Calculations on Y₂Zn₂Si₃ [Cmcm, No. 63] with DFT (r2SCAN) yield an unscreened Drude plasma energy of 2.26 eV, a minimum principal-axis bare plasma energy ħω_p,min of 1.99 eV, a ħω of the lowest plasmon of 15.43 eV, a total solar absorptance of an opaque surface of 40 %, a visible light transmission (VLT) through a 10 nm film of 22 % and a bandwidth of hyperbolic dispersion of 0.00 eV.